First-principles data

With r2SCAN+rVV10, we obtain for Mo₃Mn (Cmmm, orthorhombic) a volume of 14.9 Å³/atom.
Calculations on Sr₂ScPt₄Sn₃ (P4̄m2, tetragonal) with DFT (r2SCAN) yield an absorption of a small sphere in water (400 to 700 nm) of 22 μm²/μm³ and an absorption of a small sphere in water (700 to 1350 nm) of 8.2 μm²/μm³.
With r2SCAN+rVV10, we obtain for Na2PdC2 (P-3m1) a volume of 17.6 Å³/atom.
With DFT (r2SCAN), we obtain for Nd5Zr3Ni16As12 (P-62m) a states at the Fermi level per eV per atom of its element (Nd 5d) of 0.28, a states at the Fermi level per eV per atom of its element (Zr 4d) of 0.67, a states at the Fermi level per eV per atom of its element (Ni 3d) of 0.65, a states at the Fermi level per eV per atom of its element (As 4s) of 0.011 and a states at the Fermi level per eV per atom of its element (As 4p) of 0.28.